Q: What does PET-MAD-S 1.6 (machine-learned potential) give for Cd4S2SeTe (P3m1)?
A: The conventional cell volume is 455.3 Å³, the number of formula units Z is 2 and the volume per atom is 28.45 Å³.

Q: What does SevenNet-0 (machine-learned potential) give for Rh5Zn (P4/mmm)?
A: The volume of the unit cell (6 atoms) is 85.82 Å³.

Task: estimate the optB88-vdW result for Sn2SSe (P4/mmm).
Answer: unit-cell volume 109.8 Å³ and number of formula units Z 1

Q: What does rigid-ion Morse (force field) give for titanite-type CaSi2O5 (C2/c)?
A: The conventional cell volume is 336.4 Å³ and the number of formula units Z is 4.

Task: estimate the rev-vdW-DF2 result for β-Na2S2.
Answer: unit cell volume 175.6 Å³ and number of formula units Z 2

Task: estimate the HSEsol result for TaBaCsO4 (Pnma).
Answer: unit-cell volume (28 atoms) 467.0 Å³

Q: What does OFR2 give for D019 SnFe3?
A: The unit cell volume is 107.4 Å³ and the number of formula units Z is 2.

Task: estimate the MACE-MPA-0 (machine-learned potential) result for CaPbHf2O6 (P4/mmm).
Answer: volume of the unit cell (10 atoms) 140.7 Å³ and volume per atom 14.07 Å³

Task: estimate the optPBE-vdW result for Pt2Sr (Fd-3m).
Answer: unit cell volume 495.1 Å³ and number of atoms in the cell 24

Task: estimate the PET-OMAD-S (machine-learned potential) result for In4SiO8 (C2/m).
Answer: unit cell volume 337.6 Å³ and number of formula units Z 2

Q: What does DFT (r2SCAN) give for Ru2Ge3 (C2/c)?
A: The volume of the unit cell is 339.8 Å³ and the number of atoms in the cell is 20.

Task: estimate the DFT (PBE) result for Cs2HfS3 (C2/m).
Answer: unit cell volume (24 atoms) 939.8 Å³ and volume per atom 39.16 Å³

Task: estimate the DFT (r2SCAN) result for VNb4 (I4/m).
Answer: unit cell volume 171.1 Å³, number of atoms in the cell 10 and volume per atom 17.11 Å³

Q: What does rigid-ion Morse (force field) give for Sn2CaSrO6 (Imm2)?
A: The volume of the conventional unit cell (20 atoms) is 258.7 Å³.

Q: What does hybrid DFT (HSE06) give for CuTa5 (P4/mmm)?
A: The volume of the conventional unit cell (Z = 1) is 102.5 Å³ and the volume per atom is 17.09 Å³.

Task: estimate the rigid-ion Morse (force field) result for BaZrO3 (I4/mcm) (remark: doubtful).
Answer: volume of the conventional unit cell 295.6 Å³, number of formula units Z 4 and volume per atom 14.78 Å³